formula & symmetry & case & functional & average lattice thermal conductivity at 300 K from the Boltzmann transport equation (machine-learned potential, mass of one element changed) [W/m-K] & average isotopically pure lattice thermal conductivity at 300 K (BTE, machine-learning potential, atomic mass of one element changed) [W/m-K] & mean relative phonon linewidth at 300 K (BTE, machine-learning potential, one element's mass changed) [%] & relative coherence contribution to the lattice thermal conductivity at 300 K (BTE, machine-learned potential, mass of one element modified) [%] & four-phonon scattering fraction for heat-carrying phonons at 300 K (BTE, MLIP, one element's mass changed) [%] & Λ50 at 300 K (phonon BTE, MLIP, mass of one element changed) [nm] \\
\hline
Pt₂SnS₆ & #162 & temperature: 300, mass of: Sn, mass: 178.5 & Boltzmann equation in PET-MAD, on a structure that the potential relaxed and DFT didn't, with Sn's mass set to 178.5 & 20.53 & 22.01 & 0.64 & 0.98 & 3.6 & 111.7 \\